At the B3LYP level, Cu8Sn3TaS12 (P1) shows a total spin moment per formula unit of 1.00 μB.

At the r2SCAN level, Li2SrAg2 (I4/mmm) shows a total spin moment per formula unit of 0.00 μB.

At the r2SCAN level, Li2Zr5S8 (C2/m) shows a total spin moment per formula unit of 0.00 μB.

At the HSE03 level, Mo2Co5Ni (Amm2) (remark: another spin order may be lower) shows a total spin moment per formula unit of 5.50 μB.

At the PBEsol level, AuPdNi2 (I-4m2) (remark: another spin order may be lower) shows a total spin moment per formula unit of 1.38 μB.

At the HISS level, Mn7CuO8 (P4/mmm) (remark: not the ground state) shows a total spin moment per formula unit of 35.94 μB.

According to r2SCAN+rVV10, CsMgBr3 (P6_3/mmc) has a total spin moment per formula unit of 0.00 μB.

According to LAK, D019 WCo3 (remark: other calculations of this phase find no net moment) has a total spin moment per formula unit of 2.04 μB.